First-principles data

1. trigonal Sr2CaSb2 (#164): r2SCAN+rVV10 11 component of the elastic stiffness tensor in Voigt notation 55.9 GPa, 12 component of the elastic stiffness tensor in Voigt notation 32.1 GPa, 13 component of the elastic stiffness tensor in Voigt notation 22.7 GPa, 33 component of the elastic stiffness tensor in Voigt notation 47.1 GPa, 44 component of the elastic stiffness tensor in Voigt notation 22.3 GPa, 14 component of the elastic stiffness tensor in Voigt notation -7.7 GPa
2. orthorhombic Lu7Te (#63): r²SCAN lightness in the CIE L*a*b* color space 75, CIELAB red-green coordinate a* 2, yellowness (b*) 0.00, C* (CIELAB color) 2
3. YPt2Au (I4/mmm): r²SCAN (remark: metallic, and in good metals electrons carry most of the heat) bulk/shear modulus ratio 2.55, longitudinal sound velocity v_L 3.95 km/s, shear wave velocity 2.00 km/s, Debye sound velocity v_D 2.24 km/s, Debye temperature (Θ_D) 255 K, minimal lattice thermal conductivity (k_min) 0.64 W/mK
4. trigonal PbCdSnTe3 (#156): PET-OMat-S (machine-learned potential) bulk modulus B_0 36 GPa
5. tetragonal Sc4Fe3Ga16 (#123): r²SCAN average QTAIM charge of Sc 1.47 e, average QTAIM charge of Fe -0.25 e, average QTAIM charge of Ga -0.32 e
6. cubic Nb6CrGa (#200): r²SCAN spectral reflectance R(λ) at 450 nm 61 %, spectral reflectance R(λ) at 550 nm 62 %, spectral reflectance R(λ) at 633 nm 66 %, spectral reflectance R(λ) at 650 nm 67 %
7. rhombohedral Sc4Zr3TaN8 (#166): r²SCAN visible transmittance T_vis at a film thickness of 10 nm 82 %, width of the hyperbolic region 0.00 eV, ⟨ε_2^inter⟩ (800–2500 nm) 11
8. PdSbAs2 (C2/m): r²SCAN Re ε_r at 633 nm wavelength -7.1, imaginary relative permittivity (2nk) at 633 nm 21